With hybrid DFT (HSE06), we obtain for SrCaTiO$_4$ [Pbcm] a unit cell volume (28 atoms) of 362.0 Å³.
Calculations on Al4PAs3 [R3m] with PET-OMAD-S (machine-learned potential) yield a unit cell volume (hexagonal axes) of 534.2 Å³ and a number of atoms in the cell of 24.
Calculations on Ir (iridium) [Cmcm] with PET-OMAD-S (machine-learned potential) yield a unit cell volume of 56.16 Å³ and a number of atoms in the cell of 4.
With DFT (r2SCAN), we obtain for PbHgTe$_2$ [R$\bar{3}$m] a unit cell volume (hexagonal axes) of 377.1 Å³ and a number of formula units Z of 3.
Calculations on Ti$_3$InN$_4$ [Pm$\bar{3}$m] with DFT (PBE) yield a unit cell volume (8 atoms) of 84.13 Å³.
Calculations on trigonal SrTiP2O8 [P-3, no. 147] with hybrid DFT (HSE06) yield a unit cell volume (12 atoms) of 154.5 Å³.
Calculations on Li5PO [C2/m] with r2SCAN+rVV10 yield a unit cell volume (28 atoms) of 323.4 Å³.
Calculations on HoCoO$_3$ (holmium cobaltite) [Pnma] with BLYP yield a unit cell volume of 215.6 Å³ and a number of formula units Z of 4.
Calculations on ZrS$_3$ (zirconium trisulfide) [P2$_1$/m] with r2SCAN+rVV10 yield a unit cell volume of 167.4 Å³ and a number of atoms in the cell of 8.
With rev-vdW-DF2, we obtain for Hf$_2$TiN$_2$ [C2/m] a unit cell volume of 130.0 Å³ and a number of formula units Z of 2.
With DFT (r2SCAN), we obtain for ZrGe2 [Cmcm] a unit cell volume of 218.9 Å³ and a number of atoms in the cell of 12.
With r2SCAN+rVV10, we obtain for VNi$_3$P$_3$ [Pbam] a unit cell volume (Z = 4) of 345.2 Å³.
Calculations on Fe$_2$NiGa$_4$ [I4/mmm] with DFT (r2SCAN) yield a unit cell volume of 191.8 Å³ and a number of atoms in the cell of 14.
With PET-OMat-S (machine-learned potential), we obtain for Pb$_2$Al [I4/mmm] a unit cell volume (Z = 2) of 167.5 Å³.
Calculations on Mg$_3$Rh$_2$Ag [P4/mmm] with DFT (r2SCAN) yield a unit cell volume (6 atoms) of 94.26 Å³.
With DFT (r2SCAN), we obtain for Ba$_3$GeO$_4$ [P$\bar{4}$] a unit cell volume of 634.9 Å³ and a number of formula units Z of 4.
Calculations on Sc$_4$PN$_3$ [Pm$\bar{3}$m] with PET-OMat-S (machine-learned potential) yield a unit cell volume of 107.7 Å³ and a number of atoms in the cell of 8.
With DFT (PBE), we obtain for CuZn$_6$O$_7$ [Imm2] a unit cell volume (Z = 2) of 345.2 Å³.
Calculations on NH$_4$PCl$_4$ [P2$_1$] with PBE+D3 yield a unit cell volume (20 atoms) of 367.2 Å³.
With MACE-MPA-0 (machine-learned potential), we obtain for Au$_5$GaSb [P4/mmm] a unit cell volume of 137.4 Å³, a number of formula units Z of 1 and a volume per atom of 19.64 Å³.
With DFT (LDA), we obtain for MgRhCuGa [F$\bar{4}$3m] a unit cell volume of 214.0 Å³, a number of formula units Z of 4 and a volume per atom of 13.37 Å³.
Calculations on SnSi$_6$CGe$_6$ [Cm] with DFT (PBEsol) yield a unit cell volume (Z = 2) of 559.9 Å³.
Calculations on CaAs$_2$O$_6$ [P$\bar{3}$1m] with DFT (PBEsol) yield a unit cell volume (9 atoms) of 103.7 Å³.
Calculations on YScZr$_4$V$_6$N$_6$ [Pmm2] with DFT (r2SCAN) yield a unit cell volume (72 atoms) of 943.9 Å³.
Calculations on ZnGa$_2$Se$_4$ (zinc gallium selenide) [P$\bar{4}$2m] with AM05 yield a unit cell volume of 166.3 Å³ and a number of formula units Z of 1.
Calculations on B$_7$N$_5$ [C2/m] with DFT (r2SCAN) yield a unit cell volume of 1417 Å³ and a number of formula units Z of 12.
With DFT (r2SCAN), we obtain for Sc$_5$Mg$_2$Ir$_2$Pd [P4/mbm] a unit cell volume of 414.0 Å³ and a number of atoms in the cell of 20.
With DFT (r2SCAN), we obtain for Sr$_3$Y$_3$ScS$_8$ [R$\bar{3}$m] a unit cell volume (hexagonal axes, Z = 3) of 1114 Å³.
With hybrid DFT (HSE06), we obtain for Pb$_3$HgSeTe$_3$ [Amm2] a unit cell volume (Z = 2) of 540.0 Å³.
With DFT (PBE), we obtain for TiAl (titanium aluminide) [C2/m] a unit cell volume of 130.7 Å³, a number of atoms in the cell of 8 and a volume per atom of 16.34 Å³.
Calculations on Ca$_3$Pd$_4$Ga$_7$ [C2/m] with DFT (r2SCAN) yield a unit cell volume of 517.7 Å³ and a number of atoms in the cell of 28.
Calculations on C$_{16}$H$_{36}$Ag$_2$N$_4$O$_5$ [C2] with r2SCAN+rVV10 yield a unit cell volume (126 atoms) of 1074 Å³.